Calculated properties

r2SCAN+rVV10 with HSE06 band edges run on InOF(011)/SrZrN2(10-14) finished: valence band offset E_v(InOF) − E_v(SrZrN2) = -2.72 eV, conduction band offset E_c(InOF) − E_c(SrZrN2) = -0.73 eV
r2SCAN+rVV10 with HSE06 band edges run on NaScO2(0001)/SnF3(111) finished: valence band offset E_v(NaScO2) − E_v(SnF3) = 0.88 eV, conduction band offset E_c(NaScO2) − E_c(SnF3) = 2.70 eV